* Zr2TeSe6 (C2/m): rVV10 unit cell volume 498.2 Å³, number of atoms in the cell 18, volume per atom 27.68 Å³
* Ga5AlP4As2 (Cm): PET-OMat-S (machine-learned potential) unit cell volume 522.6 Å³, number of formula units Z 2
* TaNi2S3 (P21/m): rev-vdW-DF2 unit cell volume (Z = 2) 204.3 Å³
* Ga3As2Sb (P3m1): PET-OMAD-S (machine-learned potential) volume of the conventional unit cell (Z = 1) 147.6 Å³, volume per atom 24.60 Å³
* Cr4AgZnTe5Se3 (Cm): r2SCAN unit cell volume (28 atoms) 689.2 Å³, volume per atom 24.62 Å³
* GeS2 (germanium disulphide) (Ibam): r2SCAN+rVV10 cell volume 308.7 Å³, number of atoms in the cell 12, volume per atom 25.73 Å³
* Heusler YAu2In (Fm-3m): PET-OMat-S (machine-learned potential) volume of the unit cell (Z = 4) 340.1 Å³, volume per atom 21.26 Å³
* RuNi2Al3 (Cmmm): PBEsol volume of the conventional unit cell 147.1 Å³, number of atoms in the cell 12
* ordered Cs0.4Li0.6I (Immm): r2SCAN+rVV10 volume of the conventional unit cell (20 atoms) 787.0 Å³
* Hg5ZnSTe5 (P3m1): Stillinger-Weber (force field) volume of the conventional unit cell (12 atoms) 373.8 Å³
* W4Mo4Cr (Fmmm): MACE-MPA-0 (machine-learned potential) unit cell volume 558.7 Å³, number of formula units Z 4
* cubic double perovskite Ba2CaOsO6: r2SCAN unit cell volume (Z = 4) 585.2 Å³
* AgCu2PSe4 (I-42m): HSE06 cell volume V 353.3 Å³, number of atoms in the cell 16
* Na3As-type trisodium antimonide: PBEsol cell volume V (Z = 2) 229.8 Å³
* PtSeS (R3m): r2SCAN+rVV10 unit cell volume (hexagonal axes) 190.4 Å³, number of atoms in the cell 9
* GdCoC2 (Amm2): r2SCAN unit cell volume 97.92 Å³, number of atoms in the cell 8